Calculated properties

Task: estimate the HSE06 with spin–orbit coupling result for free holes in monoclinic CuAlTeSe (Cc).
Answer: Seebeck coefficient at 900 K and a carrier concentration of 1e+18 cm⁻³ 671 μV/K, Seebeck coefficient at 900 K and a carrier concentration of 1e+19 cm⁻³ 474 μV/K, Seebeck coefficient at 900 K and a carrier concentration of 1e+20 cm⁻³ 288 μV/K and Seebeck coefficient at 900 K and a carrier concentration of 1e+21 cm⁻³ 138 μV/K

Task: estimate the r2SCAN with spin–orbit coupling result for electrons in Ag2SnTe2Se (Cmc21) (remark: The undoped crystal's own electrons and holes change the coefficient by 10 μV/K or more up to 10¹⁸ per cm³ at 300 K, up to 10¹⁹ at 600 K and up to 10¹⁹ at 900 K, and the second set's often at heavier doping and lower temperature too. Those values hang on the gap, and on giving electrons and holes the same relaxation time. r2SCAN usually makes a gap too narrow. HSE06 gives these bands a gap of 0.37 eV).
Answer: Seebeck coefficient at 900 K and a carrier concentration of 1e+18 cm⁻³ -82 μV/K, Seebeck coefficient at 900 K and a carrier concentration of 1e+19 cm⁻³ -105 μV/K, Seebeck coefficient at 900 K and a carrier concentration of 1e+20 cm⁻³ -142 μV/K and Seebeck coefficient at 900 K and a carrier concentration of 1e+21 cm⁻³ -72 μV/K